Crystal & Space group & Method & Result \\
\hline
Mg$_{16}$SiC$_{7}$ & Fm$\bar{3}$m, cubic & r2SCANh & unit cell volume (Z = 4) 1359 Å³ \\
InGaTe2 & P-3m1 & PET-OMAD-S+D3(BJ) (machine-learned potential) & conventional cell volume 242.6 Å³; number of atoms in the cell 8 \\
Lu-Ag compound LuAg$_{2}$ & I4/mmm, tetragonal & r2SCAN+D4 & volume of the unit cell 119.0 Å³; number of formula units Z 2 \\
nickel bismuth arsenide (Ni$_{11}$Bi$_{3}$As$_{10}$) & R$\bar{3}$m, rhombohedral & r2SCAN meta-GGA & unit cell volume (hexagonal axes, Z = 6) 2339 Å³ \\